DFT results

Q: What does HSE06 with spin–orbit coupling give for hole-type charge carriers in Ge2La6S14Zn (P3)?
A: The thermopower at 900 K for a doping level of 1e+18 cm⁻³ is 722 μV K⁻¹, the thermopower at 900 K for a doping level of 1e+19 cm⁻³ is 524 μV K⁻¹, the thermopower at 900 K for a doping level of 1e+20 cm⁻³ is 330 μV K⁻¹ and the thermopower at 900 K for a doping level of 1e+21 cm⁻³ is 161 μV K⁻¹.

Q: What does hybrid DFT (HSE06) give for glassy Si0.51Y0.42Sc0.07O1.129N0.417 (remark: a learned potential made the glass)?
A: The calculated band gap including tail states is 4.536 eV.

Task: estimate the r2SCAN+U result for AcMn2O8Sr3 (Amm2).
Answer: average volume per atom 13.5 Å³/atom

Task: estimate the r2SCAN+rVV10 result for C22H12N2O2S (P-1).
Answer: electron band mass 8.30 m_0

Task: estimate the DFT (r2SCAN) result for chalcopyrite AgGaSe2 (I-42d).
Answer: maximum effective transverse piezoelectric coefficient e31,f 0.29 C m⁻² and highest piezoelectric harvester figure of merit 0.9 GPa

Q: What does HSE06 with spin–orbit coupling give for CdSe/InP, (110) orientation, at the in-plane lattice constant of CdS0.5625Se0.4375?
A: The VBO (CdSe − InP) is -0.324 eV, the calculated energy gap of CdSe is 1.35 eV and the calculated energy gap of InP is 1.17 eV.

Q: What does DFT (r2SCAN) give for Ba2BiGaO6 (Fm-3m)?
A: The ρ is 7.75 g/cc, the energy relative to the most stable decomposition products is 5 meV per atom and the cohesive energy (E_coh) is 4.79 eV atom⁻¹.

Task: estimate the hybrid DFT (HSE06) result for Ca8CuGd15O32 (C2/m).
Answer: calculated band gap Eg 2.17 eV